With r2SCAN, we obtain for an isolated Al solute atom in trigonal C₅V₆ (remark: it replaces V; with a chemical potential of -1.21 eV for the replaced atom) an enthalpy of solution from the pure element of 0.73 eV.
Calculations on an isolated Mn solute atom in InPtSr in #62 with r2SCAN (remark: it replaces In; with a chemical potential of -0.7 eV for the replaced atom) yield an enthalpy of solution from the pure element of 0.18 eV.
With r2SCAN, we obtain for an isolated Nb solute atom in MgPPd₅ in #123 (remark: it replaces Mg; with a chemical potential of -2.03 eV for the replaced atom) an enthalpy of solution from the pure element of -2.34 eV.
Calculations on an isolated Al solute atom in MnP-type GeNi with r2SCAN (remark: it replaces Ge; with a chemical potential of -0.23 eV for the replaced atom) yield an enthalpy of solution from the pure element of -0.68 eV.
With r2SCAN, we obtain for an isolated Nb solute atom in B₂Rh₅Sc₂Zn in #127 (remark: it replaces Sc; with a chemical potential of -2.9 eV for the replaced atom) an enthalpy of solution from the pure element of -1.43 eV.
Calculations on a dilute O solute on B's site in CoB in Pnma with r2SCAN (remark: with a chemical potential of -0.57 eV for the replaced atom) yield an enthalpy of solution from the pure element of 2.24 eV.
Calculations on an isolated Rh solute atom in CW₂ in #162 with r2SCAN (remark: it replaces W; with a chemical potential of 0.0 eV for the replaced atom) yield an enthalpy of solution from the pure element of 0.56 eV.
Calculations on an isolated Cu solute atom in bcc W with r2SCAN (remark: it replaces W) yield an enthalpy of solution from the pure element of 1.58 eV, a ΔH_soln (at solute saturation) of 1.58 eV, a volume difference relative to the pure host of -3.0 Å³ per solute atom and a strongest solute–vacancy binding energy among neighboring sites of 0.27 eV.
With r2SCAN, we obtain for a dilute Ta solute on Y's site in tetragonal YC2 in I4/mmm (remark: with a chemical potential of -1.24 eV for the replaced atom) an enthalpy of solution from the pure element of 1.91 eV.
With r2SCAN, we obtain for an isolated Ba solute atom in Nb₆Zn₇ in #166 (remark: it replaces Nb; with a chemical potential of -0.09 eV for the replaced atom) an enthalpy of solution from the pure element of 3.53 eV.
With r2SCAN, we obtain for a dilute Hf solute in Cr in Im-3m (remark: it replaces Cr) an enthalpy of solution from the pure element of 1.60 eV, a ΔH_soln (at solute saturation) of 1.60 eV, a volume difference relative to the pure host of 11.0 Å³ per solute atom and a magnetic moment of the solute atom of 0.2 μB.
Calculations on an isolated Sr solute atom in B20 CoSi in #198 with r2SCAN (remark: it replaces Si; with a chemical potential of -0.96 eV for the replaced atom) yield an enthalpy of solution from the pure element of 5.87 eV.